{"formula": "ZnSiO3 ilmenite", "case": "uniaxial [1-100] strain of -2.25%", "xc": "MACE-MPA-0 (machine-learned potential)", "energy relative to the unstrained cell [meV/atom]": 4.196, "uniaxial stress, positive in tension [GPa]": -6.295}
{"formula": "Ti5Si4", "sg": "P4_12_12", "case": "absolute temperature 300 K", "xc": "r²SCAN", "median free path (heat carriers) [nm]": 54, "median speed (heat carriers) [km/s]": 4.5, "median lifetime (heat carriers) [ps]": 12}
{"formula": "ordered Cd0.5Zn0.5Te", "sg": "R3m", "xc": "r²SCAN", "remark": "signs depend on the cell's orientation", "second-harmonic coefficient (d33) [pm/V]": 85.3, "second-harmonic coefficient (d22) [pm/V]": -48.5, "second-harmonic coefficient (d31) [pm/V]": -32.5}
{"formula": "HgBeTe2(102) surface", "sg": "I-42d", "case": "outermost layer Te, subsurface Hg2Be2Te2", "xc": "r2SCAN+rVV10", "tensile surface stress averaged over directions [N/m]": 0.3}
{"formula": "MnGeO", "sg": "Imm2", "xc": "r²SCAN", "vibrational free energy (50 K) [meV/atom]": 39, "vibrational free energy (100 K) [meV/atom]": 35, "vibrational free energy (200 K) [meV/atom]": 18, "vibrational free energy (298 K) [meV/atom]": -9, "vibrational free energy (600 K) [meV/atom]": -132, "vibrational free energy (1000 K) [meV/atom]": -354}
{"formula": "Ba3Fe2WO9", "sg": "P-3m1", "case": "absolute temperature 600 K", "xc": "r2SCAN+U", "cubic forces at classical thermal displacements percent of harmonic": 22, "four phonon percent of heat carrying phonons scattering": 12, "tunnelling percent of conductivity": 26}
{"formula": "Sc8PtAl2", "sg": "Immm", "xc": "r²SCAN", "largest spin moment within a sphere [μB]": 0.53}
{"formula": "CaYIrO6", "sg": "P-31c", "case": "193Ir Mössbauer spectrum", "xc": "r²SCAN", "isomer shift against Ir metal (Ir) [mm/s]": 1.56}
{"formula": "Sr2InTaO6", "sg": "C2/m", "case": "point defect Pm(Sr)", "xc": "HSE", "remark": "4f levels left out", "transition level above valence band (+1/-1) [eV]": 5.06, "transition level below conduction band (+1/-1) [eV]": 0.66}
{"formula": "GaGeO3", "sg": "P-31m", "case": "absolute temperature 600 K", "xc": "r²SCAN", "lattice thermal conductivity within one 100 nm grain (a) [W/(m K)]": 7.9, "lattice thermal conductivity within one 100 nm grain (b) [W/(m K)]": 7.9, "lattice thermal conductivity within one 100 nm grain (c) [W/(m K)]": 3.6}
{"formula": "Mg6NiAg5", "sg": "Immm", "xc": "r²SCAN", "elastic constant (C44) [GPa]": 57.2, "elastic constant (C55) [GPa]": 14.4, "elastic constant (C66) [GPa]": 55.2}
{"formula": "YbAgF4", "sg": "I4/mcm", "xc": "r²SCAN", "mean Bader charge (Ag) [e]": 0.83, "mean Bader charge (Yb) [e]": 2.32, "mean Bader charge (F) [e]": -0.79}
{"formula": "Y3AlSe6", "sg": "Cmc2_1", "xc": "HSE", "computed least direct gap [eV]": 2.62, "computed band gap with spin-orbit coupling [eV]": 2.57}
{"formula": "La2RhSn2", "sg": "C2/m", "xc": "r²SCAN", "interband ε2 (0.5 eV)": 42, "interband ε2 (0.75 eV)": 34, "interband ε2 (1 eV)": 26, "interband ε2 (1.25 eV)": 22, "interband ε2 (1.5 eV)": 19, "interband ε2 (2 eV)": 16}
{"formula": "Cu2InAlS4", "sg": "I-4", "xc": "r2SCAN+rVV10", "computed least direct gap [eV]": 1.19}
{"formula": "Ga3Al2P4Sb", "sg": "Cm", "case": "Mg substituting for Al (next to 4 P), 1 in 6", "xc": "r²SCAN", "lattice constant a [Å]": 13.25, "lattice constant b [Å]": 3.910, "lattice constant c [Å]": 9.780, "mean distance from the doped site to its 4 nearest neighbours [Å]": 2.508, "change in volume per atom [%]": 0.941}